Within DFT (r2SCAN), rhombohedral BaSrPdMg [R3m] is found to have a unit cell volume (hexagonal axes, Z = 3) of 462.7 Å³.
Within DFT (PBEsol), Sr2AgSn [C2] is found to have a unit cell volume (8 atoms) of 256.2 Å³.